Crystal	Symmetry	Theory	Remark	Result
LaMn2	Fd-3m, No. 227	DFT (PBEsol)	not the ground state	unit-cell volume 399.1 Å³; number of atoms in the cell 24
YbNi5	P6/mmm, No. 191	DFT (r2SCAN)	-	unit-cell volume (Z = 1) 78.84 Å³
RuRhPt	Imm2	DFT (r2SCAN)	-	conventional cell volume (6 atoms) 84.78 Å³
Na2Ti15N18	P-31m, No. 162	DFT (r2SCAN)	-	volume of the conventional unit cell (35 atoms) 362.9 Å³